Cs6CrAs4 [P63mc] / r²SCAN+rVV10 / E_form -0.50 eV per atom
RhCu2 [P-3m1] / DFT (PBEsol) / E_form 0.04 eV per atom
Zn2NiAsO6 [C2/c] / r²SCAN+U / E_form -1.46 eV per atom
Ni15IrZn4 [P4/mmm] / r2SCAN meta-GGA / E_form -0.09 eV per atom
Sr3NF3 [Pm-3m] / r2SCAN meta-GGA / E_form -2.92 eV per atom
Li2V3WN6 [C2/m] / r2SCAN meta-GGA / E_form -1.06 eV per atom
CoIrGe2 [P21] / mBEEF (remark: doubtful: it includes the strain energy of another functional's geometry) / E_form -0.19 eV per atom
Sc4NiAu2Zn [R-3m] / r2SCAN meta-GGA / E_form -0.63 eV per atom
Sc2PtCuAl4 [Amm2] / r2SCAN meta-GGA / E_form -0.77 eV per atom
LiP [P212121] / r2SCAN meta-GGA / E_form -0.60 eV per atom
ordered Mg0.5Zn0.5S0.25Se0.75 [P-421m] / DFT (PBEsol) / E_form -0.97 eV per atom
C18H12CoN2S2 [P21/c] / r²SCAN+rVV10 / E_form 0.00 eV per atom